{"compound": "Ga2O3 (gallium sesquioxide)", "space_group": "No. 148", "method": "GFN1-xTB (tight binding)", "unit cell volume (hexagonal axes) [Å³]": 322.9, "number of formula units Z": 6}
{"compound": "MgGaCl3", "space_group": "Pnma", "method": "r2SCAN", "cell volume V [Å³]": 489.4, "number of formula units Z": 4}
{"compound": "YSc2In3N6", "space_group": "No. 8", "method": "PBEsol", "unit-cell volume (24 atoms) [Å³]": 298.3, "volume per atom [Å³]": 12.43}
{"compound": "LiCu2B", "space_group": "Cmcm", "method": "r2SCAN+rVV10", "conventional cell volume [Å³]": 161.0, "number of formula units Z": 4}
{"compound": "V3NiIr2", "space_group": "No. 65", "method": "r2SCAN", "unit cell volume [Å³]": 156.2, "number of atoms in the cell": 12, "volume per atom [Å³]": 13.02}
{"compound": "Ca2SnTe3", "space_group": "P-3m1", "method": "r2SCAN", "volume of the conventional unit cell [Å³]": 196.6, "number of formula units Z": 1}
{"compound": "BeZnPb2As4", "space_group": "No. 5", "method": "PET-MAD-S 1.6 (machine-learned potential)", "cell volume V (16 atoms) [Å³]": 399.6}
{"compound": "Ta3Rh", "space_group": "No. 223", "method": "OFR2", "volume of the unit cell (Z = 2) [Å³]": 134.1, "volume per atom [Å³]": 16.76}